DFT results

- ruthenium(0001)/1L-SnSe2 contact: r2SCAN+rVV10 (remark: the sheet didn't stay whole) unrelaxed work of adhesion 5.51 J/m², interfacial spacing 1.89 Å, contact work function 5.11 eV, change in vacuum level upon adsorption of the 2D material 0.223 eV
- YGe2 (space group Cmcm), on the lattice of YSi2: AM05 N(E) within ~0.2 eV of EF 0.420 states/eV per atom
- Al2Cu4MnMg (space group I41/amd, No. 141): DFT (r2SCAN) N(EF) 0.26 per eV per atom
- GaIrNiNb (space group I-4m2, No. 119): r2SCAN + SOC magnetic polarization J (spin only) 0.20 T
- MnBaP2O7 (space group P21/c, No. 14): r2SCAN+U total magnetic moment per atom 0.00 μB/atom
- GaAs0.5Sb0.5/AlAs on In0.048Ga0.952As(001): HSE06 + SOC conduction band offset (AlAs relative to GaAs0.5Sb0.5) -0.116 eV, valence band offset (GaAs0.5Sb0.5 relative to AlAs) 1.29 eV, theoretical bandgap of GaAs0.5Sb0.5 0.804 eV, theoretical bandgap of AlAs 1.98 eV
- Y6AlSb2 (space group P-62m): r2SCAN+rVV10 resistivity × MFP, worst axis 58.3 ×10⁻¹⁶ Ω m², transport spin polarization Pt -3 %
- C40H32N2O4 (space group P-1, No. 2): hybrid DFT (HSE06) theoretical band gap Eg 4.80 eV